DFT results

| Compound | Symmetry | System | Theory | Remark | Surface ionization potential [eV] |
|---|---|---|---|---|---|
| Sr3AlHO4 | I4/mcm | (100) surface, ending in Sr over 2 O, from the bulk band edges | r²SCAN | The ionisation energy lies outside the usual range, so it may be wrong; The electron affinity lies outside the usual range, so it may be wrong | 1.50 |
| Ba4Zr3TiO12 | P4/mmm | (101) surface, ending in half a plane of BaO over ZrO2, BaO and TiO2, from the bulk band edges | r²SCAN | - | 4.93 |